Simulation summary

| Formula | Symmetry | Method | Remark | Result |
|---|---|---|---|---|
| Cs2Hf3Ge3TeO16 | Cm | r²SCANh | - | E_f -2.46 eV/atom |
| hexagonal Sb3Ti5Zn | P6_3/mcm, No. 193 | DFT (r2SCAN) | metallic, and in good metals electrons carry most of the heat | ratio of bulk modulus to shear modulus 1.58; longitudinal speed of sound 5.75 km s⁻¹; v_t 3.37 km s⁻¹; mean sound speed 3.73 km s⁻¹; Debye temperature T_D 427 K; lower limit of lattice thermal conductivity 1.0 W/m-K |
| tetragonal CaCl2H2Yb | P4mm, No. 99 | r²SCAN shifted to the HSE06 gap | - | calculated E_onset − E_g 0.04 eV; direct absorption onset at α = 10 μm⁻¹ 3.49 eV; optical absorption coefficient for vertical transitions at a wavelength of 589 nm 0.00 per μm; ideal solar cell efficiency for a 0.5 μm thick absorber with direct absorption only 9.0 % |
| tetragonal Br3CsLi2 | P-4m2, No. 115 | hybrid DFT (HSE06) | - | E_f -1.79 eV/atom |